crystal, space group, case, functional, remark, intragranular κ_lat along the a axis (grain size 100 nm) [W/m-K], lattice thermal conductivity along the b axis within a single 100 nm grain [W/m-K], phonon thermal conductivity in the c direction inside one 100 nm grain [W/m-K]
BeTe, R-3m, at 600 K, r2SCAN+rVV10, -, 8.5, 8.5, 0.62
CrVO4-type VFeO4, -, 300 K, r2SCAN+U, -, 8.0, 5.8, 6.7
trigonal Mn8CaS16, "P-3m1, no. 164", 600 K, r2SCAN+rVV10, "metallic, and in good metals electrons carry most of the heat; the lattice part leaves out scattering by electrons, so may be too high", 4.0, 4.0, 0.64
hexagonal MoBr3, "P63/mcm, no. 193", 600 K, r2SCAN+U+rVV10, -, 0.30, 0.30, 4.3
rhombohedral TlSc3B4O12, "R32, no. 155", 600 K, DFT-r2SCAN, -, 1.9, 1.9, 2.0
Ba3Rh2MoO9, P63/mmc, at 600 K, DFT-r2SCAN, -, 2.0, 2.0, 2.3
monoclinic Rb2TeSe4, "C2/m, no. 12", 300 K, r2SCAN+rVV10, -, 0.88, 0.72, 1.2
orthorhombic Y2CaSe4, "Imma, no. 74", 300 K, r2SCAN+rVV10, -, 3.6, 2.4, 2.8
CuMnSnS4, Imma, at 300 K, DFT-r2SCAN, "metallic, and in good metals electrons carry most of the heat; the lattice part leaves out scattering by electrons, so may be too high", 2.6, 3.2, 2.6
ErCu3O8Se2Cl francisite, -, 300 K, DFT-r2SCAN, -, 1.4, 1.5, 0.95
monoclinic CuSrSbOSe2, "P21/m, no. 11", 300 K, DFT-r2SCAN, -, 0.76, 1.2, 0.61
Ba3Ca2Si2N6, C2/c, at 300 K, DFT-r2SCAN, -, 2.1, 1.7, 2.0
orthorhombic InFeMgO4, "Imma, no. 74", 300 K, r2SCAN+U, -, 8.6, 9.5, 7.6
orthorhombic GdF3, "Pnma, no. 62", 600 K, DFT-r2SCAN, -, 2.1, 2.1, 1.6
rhombohedral In2Cs3Cl9, "R-3c, no. 167", 300 K, r2SCAN+rVV10, -, 0.46, 0.46, 0.43
CaAl2O(BO3)2, R-3c, at 600 K, DFT-r2SCAN, -, 2.3, 2.3, 1.9
hexagonal GaSrSbO, "P63mc, no. 186", 300 K, DFT-r2SCAN, -, 5.4, 5.4, 2.1
orthorhombic LiRbO, "Pnma, no. 62", 300 K, DFT-r2SCAN, -, 1.1, 5.4, 0.66
rhombohedral SnMnMg2O6, "R3, no. 146", 300 K, r2SCAN+U, -, 7.3, 7.3, 7.6
KSnPS4, P21/c, at 300 K, DFT-r2SCAN, -, 0.40, 0.46, 0.31
BaGeOF4, Pbcm, at 600 K, DFT-r2SCAN, -, 0.80, 1.1, 2.0
monoclinic Yb2TbPrS6, "P21/m, no. 11", 600 K, r2SCAN+rVV10, -, 1.2, 2.2, 1.4
monoclinic BaTeF, "C2/m, no. 12", 300 K, r2SCAN+rVV10, -, 1.5, 1.9, 0.95
orthorhombic PdK2BrCl3, "Amm2, no. 38", 300 K, r2SCAN+rVV10, -, 0.57, 0.71, 0.66
infinite-layer FeSrO2, -, 600 K, r2SCAN+U, -, 3.6, 3.6, 2.1
trigonal Y2O2Se, "P-3m1, no. 164", 300 K, DFT-r2SCAN, -, 10, 10, 8.5
monoclinic CaPO3, "P21/c, no. 14", 600 K, DFT-r2SCAN, -, 2.4, 1.2, 1.9
Y3MnAlS7, P63, at 600 K, DFT-r2SCAN, -, 0.83, 0.83, 1.1
rhombohedral ScNiF6, "R-3, no. 148", 600 K, r2SCAN+U, -, 2.6, 2.6, 3.3
tetragonal Fe3YBa2O8, "P4/mmm, no. 123", 600 K, r2SCAN+U, -, 2.5, 2.5, 1.3
monoclinic CaSrBa2Se4, "P2/m, no. 10", 300 K, r2SCAN+rVV10, -, 2.9, 3.3, 2.8
orthorhombic HfGd2O5, "Cmcm, no. 63", 600 K, DFT-r2SCAN, -, 3.8, 2.4, 3.9